Calculated properties

r2SCAN predicts that TmNiGa (Pnma) has a Δ_SC (no 4f moments) of 0.089 meV, a London penetration length excluding 4f moments of 65 nm, a coherence length in the absence of 4f local moments of 660 nm, an electronic heat capacity coefficient renormalised by electron-phonon coupling of 5.5 mJ/(K² mol of formula units), a density of states at the Fermi level for both spins of 0.53 per eV per atom and a plasma frequency ω_p of 3.7 eV.